Calculated properties

1. LuRe2Si2 (space group I4/mmm): r²SCAN theoretical density 12.07 g cm⁻³, signed distance to the hull of all other phases (positive above) 111 meV atom⁻¹, cohesion energy 6.21 eV per atom, total DOS at the Fermi energy 0.71 per eV per atom
2. rhombohedral FeF3, start: r²SCAN: spin-polarised G₀W₀@r2SCAN r²SCAN-based G₀W₀ offset of the lowest unoccupied d level above the conduction band edge 0.00 eV
3. rhombohedral SnTa2Se4 (space group R-3m, #166): r2SCAN+rVV10 E_exf per unit area 26.3 meV/Å^2
4. cubic NaLi2Sb (space group Fm-3m, #225): r2SCAN with spin-orbit coupling r²SCAN spin-splitting energy ΔE at the CBM 0.000 meV, r2SCAN spin splitting at the valence band maximum 0.000 meV, spin-orbit split-off energy ΔSO (r2SCAN) 0.616 eV, r2SCAN k-linear spin-splitting coefficient at the CBM 0.00 eV Å, VBM k-linear spin-splitting strength (r2SCAN+SOC) 0.00 eV Å
5. ilmenite-type TlSbO3: r2SCAN+rVV10 theoretical density 7.21 g cm⁻³, cohesion energy 4.17 eV per atom
6. orthorhombic Nb2CoRhB2 (space group Pmc2_1, #26): r²SCAN theoretical density 8.79 g cm⁻³, cohesion energy 6.45 eV per atom, total DOS at the Fermi energy 0.64 per eV per atom
7. hexagonal Sc2BeB2C (space group P-6m2, #187): GGA-PBEsol resistivity of a square wire of width 8 nm at 300 K 21.1 μΩ cm
8. TlAuCl2 (space group Pnma): r2SCAN+rVV10 theoretical density 7.34 g cm⁻³, cohesion energy 2.97 eV per atom
9. trigonal RbPt2RhS6 (space group P-31m, #162): r2SCAN+rVV10 theoretical density 5.08 g cm⁻³, signed distance to the hull of all other phases (positive above) -14 meV atom⁻¹, cohesion energy 4.42 eV per atom
10. monoclinic WAl4 (space group Cm, #8): r²SCAN theoretical density 6.12 g cm⁻³, signed distance to the hull of all other phases (positive above) 34 meV atom⁻¹, cohesion energy 4.62 eV per atom, total DOS at the Fermi energy 0.33 per eV per atom [experiment: density 6.04 g/cm³ (X-ray)]
11. 3R-MoSe2 (space group R3m): r2SCAN+D4 theoretical density 6.76 g cm⁻³, signed distance to the hull of all other phases (positive above) -237 meV atom⁻¹ [experiment: MoSe2 (P63/mmc): density 6.9 g/cm³]
12. cubic AcIn (space group Pm-3m, #221): r²SCAN theoretical density 8.18 g cm⁻³, cohesion energy 3.52 eV per atom, total DOS at the Fermi energy 0.59 per eV per atom
13. tetragonal Ba5Mn2Sn2Te3 (space group I4/mmm, #139): r²SCAN E_f -1.30 eV per atom
14. Na2AuBi (space group Cmcm): HSE computed Eg (direct) 0.67 eV
15. monoclinic Ca3YBC5 (space group Pm, #6): HSE computed Eg 1.30 eV
16. tetragonal ZrSiTe (space group P4/nmm, #129): GGA-PBE E_f -0.81 eV per atom